DFT-r2SCAN gives In₄Al₂NSb₅ (Pm) a volume of the conventional unit cell (12 atoms) of 352.2 Å³.
DFT-PBEsol predicts that ScZrSnN (P-6m2) has a volume of the conventional unit cell of 133.0 Å³ and a number of formula units Z of 2.
PET-MAD-S 1.6 (machine-learned potential) gives Pb4Cd2Se5Te (P-3m1) a volume of the conventional unit cell of 338.2 Å³, a number of formula units Z of 1 and a volume per atom of 28.19 Å³.
r2SCAN+rVV10 predicts that KCa₂YO₄ (Cmmm) has a volume of the conventional unit cell (16 atoms) of 234.7 Å³.
DFT-r2SCAN gives Sr₆NdAl₇O₁₈ (R3̄) a volume of the conventional unit cell (hexagonal axes, Z = 3) of 1280 Å³.
SevenNet-l3i5 (machine-learned potential) gives Cu₃S₂Se (P6̄m2) a volume of the conventional unit cell of 217.0 Å³ and a number of atoms in the cell of 12.
DFT-r2SCAN gives UFe₂SiC (Cmcm) a volume of the conventional unit cell of 272.4 Å³ and a number of atoms in the cell of 20.
rev-vdW-DF2 gives BaCaSbI (R3m) a volume of the conventional unit cell (hexagonal axes) of 470.8 Å³ and a number of atoms in the cell of 12.
DFT-PBEsol gives KSnSb (P63mc) a volume of the conventional unit cell of 215.2 Å³, a number of atoms in the cell of 6 and a volume per atom of 35.87 Å³.
PET-OMat-S (machine-learned potential) predicts that Ti3MoCu2 (P4/mmm) has a volume of the conventional unit cell (6 atoms) of 90.25 Å³.
DFT-PBE predicts that Rb₂WCl₆ (Fm3̄m) has a volume of the conventional unit cell (36 atoms) of 1061 Å³.
PET-OMat-S (machine-learned potential) predicts that HfPdCuIn (F4̄3m) has a volume of the conventional unit cell (16 atoms) of 274.8 Å³ and a volume per atom of 17.17 Å³.
DFT-r2SCAN predicts that NbRhPtAg (I4̄m2) has a volume of the conventional unit cell of 124.9 Å³ and a number of atoms in the cell of 8.
DFT-PBEsol predicts that Pd₄Zn₂InSn (P4/mmm) has a volume of the conventional unit cell of 124.6 Å³ and a number of atoms in the cell of 8.
HSEsol gives HfRu₄Zn₂Ge (P4/mmm) a volume of the conventional unit cell (8 atoms) of 110.8 Å³ and a volume per atom of 13.85 Å³.
revPBE gives PtCu3 (Pm-3m) a volume of the conventional unit cell of 52.62 Å³, a number of atoms in the cell of 4 and a volume per atom of 13.15 Å³.
r2SCAN+rVV10 predicts that Rb₂KLuCl₆ (Fm3̄m) has a volume of the conventional unit cell of 1297 Å³, a number of atoms in the cell of 40 and a volume per atom of 32.43 Å³.
DFT-r2SCAN predicts that KLi₅F₆ (C2/m) has a volume of the conventional unit cell of 241.6 Å³ and a number of atoms in the cell of 24.
r2SCAN+rVV10 predicts that CdGaSbS (R3m) has a volume of the conventional unit cell (hexagonal axes, 12 atoms) of 321.2 Å³.
DFT-r2SCAN predicts that L12 TiNi₃ has a volume of the conventional unit cell of 45.57 Å³ and a number of formula units Z of 1.
r2SCAN+rVV10 predicts that ordered K₁.₅Na₀.₅USe₃ (C2/m) has a volume of the conventional unit cell (24 atoms) of 704.2 Å³.
DFT-HSE06 predicts that ordered MgPbS₀.₅Se₁.₅ (P3m1) has a volume of the conventional unit cell of 249.6 Å³ and a number of atoms in the cell of 8.
revTPSS predicts that PtGa₄ (Im3̄m) has a volume of the conventional unit cell of 193.8 Å³ and a number of atoms in the cell of 10.
DFT-r2SCAN gives Ni₅AlP₂ (Immm) a volume of the conventional unit cell (16 atoms) of 187.7 Å³.